Calculated properties

Ag2GeS3 (P2_1/c) by DFT-r2SCAN -> bulk-to-shear modulus ratio 3.00, longitudinal elastic wave velocity (v_l) 3.44 km s⁻¹, transverse elastic wave velocity v_t 1.65 km s⁻¹, Debye velocity 1.86 km s⁻¹, characteristic Debye temperature Θ 197 K, minimum lattice thermal conductivity κ_min 0.47 W/mK
Ba6Te3Se2S (C2/m) by r2SCAN+rVV10 -> bulk-to-shear modulus ratio 1.74, longitudinal elastic wave velocity (v_l) 3.62 km s⁻¹, transverse elastic wave velocity v_t 2.07 km s⁻¹, Debye velocity 2.30 km s⁻¹, characteristic Debye temperature Θ 202 K, minimum lattice thermal conductivity κ_min 0.38 W/mK
PtC10N2H8Cl4 (P-1) by r2SCAN+rVV10 -> bulk-to-shear modulus ratio 2.26, longitudinal elastic wave velocity (v_l) 2.92 km s⁻¹, transverse elastic wave velocity v_t 1.54 km s⁻¹, Debye velocity 1.72 km s⁻¹, characteristic Debye temperature Θ 222 K, minimum lattice thermal conductivity κ_min 0.63 W/mK
La6Mg23Se (Fm-3m) by DFT-r2SCAN (remark: metallic, and in good metals electrons carry most of the heat) -> bulk-to-shear modulus ratio 1.71, longitudinal elastic wave velocity (v_l) 4.83 km s⁻¹, transverse elastic wave velocity v_t 2.77 km s⁻¹, Debye velocity 3.08 km s⁻¹, characteristic Debye temperature Θ 309 K, minimum lattice thermal conductivity κ_min 0.66 W/mK
SmNiGa2 (Cmmm) by DFT-r2SCAN (remark: metallic, and in good metals electrons carry most of the heat) -> bulk-to-shear modulus ratio 1.78, longitudinal elastic wave velocity (v_l) 4.74 km s⁻¹, transverse elastic wave velocity v_t 2.69 km s⁻¹, Debye velocity 2.99 km s⁻¹, characteristic Debye temperature Θ 337 K, minimum lattice thermal conductivity κ_min 0.81 W/mK
Y2CoSi3 (P6/mmm) by DFT-r2SCAN (remark: metallic, and in good metals electrons carry most of the heat) -> bulk-to-shear modulus ratio 1.39, longitudinal elastic wave velocity (v_l) 6.71 km s⁻¹, transverse elastic wave velocity v_t 4.06 km s⁻¹, Debye velocity 4.49 km s⁻¹, characteristic Debye temperature Θ 507 K, minimum lattice thermal conductivity κ_min 1.2 W/mK
CaZrRh (P4/nmm) by DFT-r2SCAN (remark: metallic, and in good metals electrons carry most of the heat) -> bulk-to-shear modulus ratio 3.77, longitudinal elastic wave velocity (v_l) 4.09 km s⁻¹, transverse elastic wave velocity v_t 1.81 km s⁻¹, Debye velocity 2.04 km s⁻¹, characteristic Debye temperature Θ 209 K, minimum lattice thermal conductivity κ_min 0.50 W/mK
Ta3Ir5 (Cmmm) by DFT-r2SCAN (remark: metallic, and in good metals electrons carry most of the heat) -> bulk-to-shear modulus ratio 2.05, longitudinal elastic wave velocity (v_l) 5.03 km s⁻¹, transverse elastic wave velocity v_t 2.74 km s⁻¹, Debye velocity 3.05 km s⁻¹, characteristic Debye temperature Θ 365 K, minimum lattice thermal conductivity κ_min 0.94 W/mK
Fe2CoSnC (Cmmm) by DFT-r2SCAN (remark: metallic, and in good metals electrons carry most of the heat) -> bulk-to-shear modulus ratio 2.06, longitudinal elastic wave velocity (v_l) 5.79 km s⁻¹, transverse elastic wave velocity v_t 3.14 km s⁻¹, Debye velocity 3.51 km s⁻¹, characteristic Debye temperature Θ 459 K, minimum lattice thermal conductivity κ_min 1.3 W/mK
HfTi2Al (Cmcm) by DFT-r2SCAN (remark: metallic, and in good metals electrons carry most of the heat) -> bulk-to-shear modulus ratio 1.85, longitudinal elastic wave velocity (v_l) 5.23 km s⁻¹, transverse elastic wave velocity v_t 2.93 km s⁻¹, Debye velocity 3.26 km s⁻¹, characteristic Debye temperature Θ 371 K, minimum lattice thermal conductivity κ_min 0.90 W/mK
Mg3Sn (P6_3/mmc) by DFT-r2SCAN (remark: metallic, and in good metals electrons carry most of the heat) -> bulk-to-shear modulus ratio 3.19, longitudinal elastic wave velocity (v_l) 4.32 km s⁻¹, transverse elastic wave velocity v_t 2.03 km s⁻¹, Debye velocity 2.28 km s⁻¹, characteristic Debye temperature Θ 242 K, minimum lattice thermal conductivity κ_min 0.59 W/mK
Hf6CoCu (I4/mmm) by DFT-r2SCAN (remark: metallic, and in good metals electrons carry most of the heat) -> bulk-to-shear modulus ratio 1.88, longitudinal elastic wave velocity (v_l) 3.98 km s⁻¹, transverse elastic wave velocity v_t 2.22 km s⁻¹, Debye velocity 2.47 km s⁻¹, characteristic Debye temperature Θ 275 K, minimum lattice thermal conductivity κ_min 0.65 W/mK